DFT results

When calcium vacancy diffusion in Ca3GeSe4 in Pmm2 (ion charge: 2, path: the easiest that leads in all three directions) is calculated with r²SCAN+rVV10 on a learned potential's paths, the 3D percolation barrier for hops only between the migrating ion's own lattice sites is 3.57 eV.